DFT (r2SCAN) gives EuAu3 (space group P63/mmc, No. 194) a total spin moment of 0.00 μB per formula unit.